First-principles data

crystal & symmetry & case & method & result \\
\hline
BaRu$_2$Ge$_2$ & I4/mmm, #139 & - & r2SCAN meta-GGA & density 7.54 g/cm³; energy above competing phases 25 meV/atom; cohesive energy 4.98 eV/atom; states at Fermi level 0.36 per eV per atom \\
C$_7$H$_6$N$_4$S & P$\bar{1}$, #2 & pressure: 1.5 GPa & r2SCAN+D3(BJ) & lattice constant a 3.650 Å; lattice constant b 8.419 Å; lattice constant c 11.43 Å; density 1.700 g/cm³; mean distance to the nearest neighbour 1.227 Å; shortest distance from C to its first shell of neighbours 1.086 Å \\
K2Mg2SbBi & P4mm & - & PET-OMAD-S (machine-learned potential) & lowest optical phonon at the zone centre (negative if imaginary) 61.44 cm⁻¹ \\
Ca$_2$Pt$_4$SnGe$_3$ & P$\bar{4}$m2, #115 & - & r2SCAN meta-GGA & shear modulus 22.6 GPa; Young's modulus 63.5 GPa; Poisson ratio 0.41; density 10.2 g/cm³; hydrostatic bulk modulus 110 GPa; universal anisotropy index 2.1 \\
Cs2CoO3 & Cmce & - & r2SCAN+U & hole mass (along a) 15 m_e \\
TaNi$_5$ & P$\bar{6}$2m, #189 & -4.5% uniaxial strain parallel to [0001] & DFT (PBEsol) & energy relative to the unstrained cell 23.76 meV/atom; uniaxial stress, positive in tension -14.87 GPa \\
AuRu(SO$_4$)$_2$ & P$\bar{1}$, #2 & - & r2SCAN meta-GGA & bulk over shear modulus 1.58; longitudinal sound speed 3.71 km/s; transverse sound speed 2.17 km/s; mean sound speed 2.41 km/s; Debye temperature 299 K; minimum lattice thermal conductivity 0.78 W/(m K) \\
Cu$_4$P$_3$Se$_4$ & P$\bar{1}$, #2 & - & GW (G0W0 from r2SCAN) & quasiparticle weight at valence top 0.73; quasiparticle weight at conduction bottom 0.76 \\
Rb$_3$GaSb$_2$ & Ibam, #72 & H$_{i}$ & the study of a defect (r2SCAN+rVV10, against HSE06's band edges) & defect's formation energy in mid-gap, under the growth that favours it 1.25 eV \\
Ca4Au3Sb & I4/mmm & - & r2SCAN+rVV10 & magnetic moment 0.00 μB/atom \\
SiAs4Se8 & F-43m & As on Si's site & r2SCAN+rVV10 with HSE06 band edges & transition level above valence band (+1/-1) 0.22 eV; transition level below conduction band (+1/-1) 0.81 eV \\
CuCd$_3$Cl$_8$ & C2/m, #12 & - & r2SCAN+U+rVV10 & nearest neighbours (Cu–Cl) 2.29 Å; nearest neighbours (Cd–Cl) 2.59 Å \\